Computed values

nine-layer rhombohedral RuBaO₃
functional: AM05
remark: the same as without the splitting, since it is a metal in AM05
ω_max(Γ) with LO-TO splitting: 657 cm^-1

B2 CsBr
functional: r²SCAN0
ω_max(Γ) with LO-TO splitting: 111 cm^-1
wavenumber of the LO mode at the zone centre: 111 cm^-1
observed: zone-centre LO phonon = 116 cm⁻¹